crystal & space group & theory & remark & enthalpy of formation [eV per atom] \\
\hline
Hf2 Pt2 Sn1 & P4/mbm, tetragonal & r²SCAN & - & -1.0 \\
Fe5 Pd2 Pt3 & P4/mmm, tetragonal & r²SCAN & - & -0.3 \\
O4 Sc1 Y1 & P2/m, monoclinic & r²SCAN & - & -3.2 \\
Mg6 Y2 Zr1 & P6/mmm, hexagonal & HSE & doubtful: it includes the strain energy of another functional's geometry & 0.0 \\